First-principles data

With r²SCAN, we obtain for rhombohedral Ru4Ba7O15Cl2 (R-3m) an interband ε2 at 0.5 eV of 0.51, an interband ε2 at 0.75 eV of 0.69, an interband ε2 at 1 eV of 1.6, an interband ε2 at 1.25 eV of 2.6, an interband ε2 at 1.5 eV of 3.5 and an interband ε2 at 2 eV of 0.42.
Calculations on orthorhombic intermetallic Mg5Ag6 (Immm) with r²SCAN yield an interband ε2 at 3 eV of 3.1 and an interband ε2 at 5 eV of 2.4.
With r²SCAN, we obtain for tetragonal strontium copper silicide SrCu4Si2 (I4/mcm) an interband ε2 at 0.5 eV of 35, an interband ε2 at 0.75 eV of 21, an interband ε2 at 1 eV of 16, an interband ε2 at 1.25 eV of 10, an interband ε2 at 1.5 eV of 9.7 and an interband ε2 at 2 eV of 9.8.
With r²SCAN, we obtain for tetragonal intermetallic BaLa4Al5 (P4/mmm) an interband ε2 at 0.5 eV of 28, an interband ε2 at 0.75 eV of 24, an interband ε2 at 1 eV of 36, an interband ε2 at 1.25 eV of 42, an interband ε2 at 1.5 eV of 38 and an interband ε2 at 2 eV of 22.